DFT results

1. As2 Hg1 Na2 Rb2 (space group R3̄m): PBEsol+SOC mean electron mass 0.24 m_e
2. hexagonal Tb(OH)3 (space group P63/m): DFT (r2SCAN) quadrupole coupling size (H) 0.312 MHz, highest NQR line (H) 0.235 MHz